Calculated properties

r2SCAN predicts that As₂GeMgMn₄ (Aem2, #39) has a magnetization M of 0.00 μ_B/atom.